r2SCAN meta-GGA predicts that AgZr2TeO8 in C2/m has an electron occupation of the 4d subshell per silver atom of 9.4, a barycentre of the filled part of the Ag 4d band referenced to the valence band edge Ev of -3.00 eV, an electron occupation of the 4d subshell per zirconium atom of 1.7, a barycentre of the filled part of the Zr 4d band referenced to the valence band edge Ev of -4.05 eV, an electron occupation of the 5s subshell per tellurium atom of 0.6 and a barycentre of the filled part of the Te 5s band referenced to the valence band edge Ev of -10.27 eV.

r2SCAN meta-GGA gives Sn5As4Se in C2/m an optical dielectric constant (real part, 633 nm) of -1.7 and an imaginary part of the dielectric function at 633 nm of 46.